Task: estimate the r2SCAN result for Na2HgThS4 (P2/m, No. 10).
Answer: electron density-of-states effective mass 0.36 m0, electron effective density of states (Nc) at 300 K 5.3e+18 per cm³, energy difference between the first and second conduction bands 0.63 eV, hole effective mass m_p* 1.2 m0, density of states effective mass of holes 2.5 m0 and effective DOS N_v (T = 300 K) 9.8e+19 per cm³

Task: estimate the r2SCAN+U result for rhabdophane-type CePO4.
Answer: electron density-of-states effective mass 15 m0, electron effective density of states (Nc) at 300 K 1.5e+21 per cm³, ΔE to next CB (same spin) 0.01 eV, energy of the opposite-spin conduction band minimum above the CBM 0.06 eV, density of states effective mass of holes 26 m0 and effective DOS N_v (T = 300 K) 3.3e+21 per cm³

Task: estimate the r2SCAN+U result for K2NiF4-type Pr2NiO4.
Answer: electron density-of-states effective mass 0.47 m0, electron effective density of states (Nc) at 300 K 8.1e+18 per cm³, ΔE to next CB (same spin) 1.35 eV, hole effective mass m_p* 0.98 m0, density of states effective mass of holes 3.3 m0 and effective DOS N_v (T = 300 K) 1.5e+20 per cm³

Task: estimate the r2SCAN result for TlRu(PO4)2 (R-3, No. 148).
Answer: electron density-of-states effective mass 6.3 m0, electron effective density of states (Nc) at 300 K 3.9e+20 per cm³, ΔE to next CB (same spin) 0.13 eV, hole effective mass m_p* 2.6 m0, density of states effective mass of holes 3.7 m0 and effective DOS N_v (T = 300 K) 1.8e+20 per cm³

Task: estimate the r2SCAN+U result for NiThF6 (Fm-3m, No. 225).
Answer: electron density-of-states effective mass 44 m0, electron effective density of states (Nc) at 300 K 7.2e+21 per cm³, ΔE to next CB (same spin) 0.00 eV, hole effective mass m_p* 20 m0, density of states effective mass of holes 37 m0 and effective DOS N_v (T = 300 K) 5.6e+21 per cm³

Task: estimate the r2SCAN result for Ba2SrTeO6 (R-3, No. 148).
Answer: electron density-of-states effective mass 0.48 m0, electron effective density of states (Nc) at 300 K 8.5e+18 per cm³, energy difference between the first and second conduction bands 1.29 eV, hole effective mass m_p* 4.2 m0, density of states effective mass of holes 10 m0 and effective DOS N_v (T = 300 K) 8e+20 per cm³

Q: What does r2SCAN give for LiBaGaN2 (C2/m, No. 12)?
A: The electron density-of-states effective mass is 0.29 m0, the electron effective density of states (Nc) at 300 K is 3.9e+18 per cm³, the energy difference between the first and second conduction bands is 0.99 eV, the hole effective mass m_p* is 1.0 m0, the density of states effective mass of holes is 2.8 m0 and the effective DOS N_v (T = 300 K) is 1.2e+20 per cm³.

Task: estimate the r2SCAN result for Sr3MoO6 (P1, No. 1).
Answer: electron density-of-states effective mass 2.5 m0, electron effective density of states (Nc) at 300 K 1e+20 per cm³, energy difference between the first and second conduction bands 0.05 eV, density of states effective mass of holes 12 m0, effective DOS N_v (T = 300 K) 1.1e+21 per cm³ and VB1–VB2 splitting 0.06 eV